DFT results

Q: What does r2SCAN+SOC give for hexagonal cadmium telluride (P63mc, No. 186)?
A: The unit-cell volume is 141.1 Å³ and the number of atoms in the cell is 4.

Q: What does MACE-MPA-0 (machine-learned potential) give for CsFeO2 (Fd-3m) (remark: not the ground state)?
A: The unit-cell volume is 677.2 Å³ and the number of formula units Z is 8.

Task: estimate the r²SCAN result for SrLi3P2 (C2/m, No. 12).
Answer: unit-cell volume (Z = 4) 439.2 Å³

Q: What does r²SCAN give for GaMn2Ta (P4/mmm, No. 123) (remark: doubtful: the run may have ended in a false, metastable or unconverged electronic or spin state)?
A: The unit-cell volume (Z = 1) is 55.78 Å³.

Task: estimate the DFT-LDA result for chalcopyrite cadmium germanium arsenide (I-42d, No. 122).
Answer: unit-cell volume 389.3 Å³ and number of formula units Z 4

Q: What does GGA-PBEsol give for MgBa2B2S6 (C2/m, No. 12)?
A: The unit-cell volume (Z = 2) is 480.0 Å³.

Q: What does GGA-PBEsol give for WGeSi (P4/nmm, No. 129)?
A: The unit-cell volume is 85.05 Å³ and the number of atoms in the cell is 6.

Task: estimate the MACE-MPA-0 (machine-learned potential) result for rhombohedral lanthanum ferrite.
Answer: unit-cell volume (hexagonal axes) 376.5 Å³ and number of atoms in the cell 30

Task: estimate the r2SCAN+U result for ferric oxide (C2, No. 5).
Answer: unit-cell volume (80 atoms) 880.0 Å³

Q: What does r²SCAN give for Ag3NiLa4 (Pmm2, No. 25)?
A: The unit-cell volume (Z = 1) is 218.6 Å³.

Q: What does r²SCAN give for SnNbZrC (P-3m1, No. 164)?
A: The unit-cell volume (8 atoms) is 135.6 Å³.

Q: What does GGA-PBEsol give for PtSb (F-43m, No. 216)?
A: The unit-cell volume is 208.0 Å³ and the number of formula units Z is 4.

Task: estimate the GGA-PBEsol result for AlFe2La2SiC (Cm, No. 8).
Answer: unit-cell volume 244.5 Å³, number of formula units Z 2 and volume per atom 17.46 Å³

Task: estimate the optB88-vdW result for HgAg2Br2I2 (P1, No. 1).
Answer: unit-cell volume (7 atoms) 246.0 Å³ and volume per atom 35.14 Å³

Q: What does PET-OMat-S (machine-learned potential) give for MoTi4 (I4/m, No. 87)?
A: The unit-cell volume is 169.0 Å³ and the number of atoms in the cell is 10.

Task: estimate the r2SCAN+rVV10 result for In3Ca3S3I2Cl (Cm, No. 8).
Answer: unit-cell volume 731.5 Å³ and number of atoms in the cell 24